First-principles data

compound	space group	functional	result
CoPt$_6$Sn	P4/mmm	PET-OMat-S (machine-learned potential)	unit cell volume (8 atoms) 125.7 Å³; volume per atom 15.71 Å³
AgAlPbTe$_3$	Cm	PBEsol+U	unit cell volume (Z = 2) 398.9 Å³; volume per atom 33.24 Å³
PSr	P-62m	HSE06	unit cell volume (Z = 6) 339.8 Å³
BaCu$_9$Ge$_4$	I4/mcm	PBEsol	unit cell volume 805.8 Å³; number of atoms in the cell 56; volume per atom 14.39 Å³